First-principles data

* YMoN3 in P2_1/m, monoclinic: DFT (r2SCAN) calculated smallest direct band-gap energy E_g,dir 1.23 eV
* Cs2ReClF5 in I4mm, tetragonal: DFT (r2SCAN) calculated smallest direct band-gap energy E_g,dir 2.48 eV, calculated fundamental gap including spin–orbit effects 2.18 eV
* Ru2VIn in Fm-3m: hybrid DFT (HSE06) calculated smallest direct band-gap energy E_g,dir 0.89 eV
* Li2GeVO5 in P4/nmm: hybrid DFT (HSE06) calculated smallest direct band-gap energy E_g,dir 3.82 eV